DFT results

With r2SCAN+rVV10 with HSE06 band edges, we obtain for strontium incorporated on the cesium sublattice in monoclinic CsPo2Sb in No. 14 a (+1/0) level relative to the valence band maximum of 0.74 eV and a (+1/0) level's depth below the conduction band minimum of 0.01 eV.

Calculations on tetragonal Hf4Ir5Mg in No. 123 with DFT (r2SCAN) yield a reflectance at 450 nm of 39 %, a reflectance at 550 nm of 40 %, a reflectance at 633 nm of 53 % and a reflectance at 650 nm of 55 %.

Calculations on ψ-Au3In2 with DFT (r2SCAN) yield a nearest-neighbour Au–In distance of 2.76 Å and a closest Au–Au contact distance of 2.89 Å.

With hybrid DFT (HSE06), we obtain for tetragonal O5Pb3Ti in No. 99 a V/N of 17.7 Å3/atom.

Calculations on hexagonal PbSn2Te3 in No. 182 with DFT (LDA) (remark: doubtful: it includes the strain energy of another functional's geometry) yield an E_f of -0.22 eV/atom.

Calculations on the (010) face of orthorhombic Co2CuF8Sr in No. 65 (10.8 Å thin film) with r2SCAN+rVV10 yield a maximum site-projected spin moment of 2.751 μ_B.

With DFT (r2SCAN), we obtain for tetragonal Ni2PdSc3 in No. 123 a bulk modulus of 118 GPa.

Calculations on tetragonal CaPd8 in No. 139 with DFT (r2SCAN) yield a reflectance at 450 nm of 55 %, a reflectance at 550 nm of 63 %, a reflectance at 633 nm of 64 % and a reflectance at 650 nm of 65 %.

With rVV10, we obtain for monoclinic In4P6S18 in No. 14 an E_f of -0.38 eV/atom.

With DFT (r2SCAN), we obtain for interstitial potassium (K_i) diffusion in tetragonal O4SiZr in No. 141 (zircon-type, 1+ charge state) a migration barrier E_m in the [0 0 1] direction of 0.05 eV and an upper bound for the barrier height of long-range 3-D migration of 2.16 eV.

Calculations on Zn substituting for Cu in PtAgCuAl3 in Pmm2 (1 in 4) with BLYP yield a near-Fermi-level density of states (DOS, window half-width ≈ 0.4 eV) of 0.390 states/eV per atom.

With DFT (PBEsol), we obtain for tetragonal Al2LaNi5 in No. 139 a lowest ω_opt(Γ) (< 0 if imaginary) of 82.65 cm^-1.